Calculated properties

At the r2SCAN+rVV10 level, ZrRu$_4$Si$_3$ [P4/mmm, tetragonal] shows a unit cell volume of 107.4 Å³ and a number of formula units Z of 1.
At the r2SCAN level, DyRhZn [Pnma] shows a unit cell volume (Z = 4) of 222.0 Å³.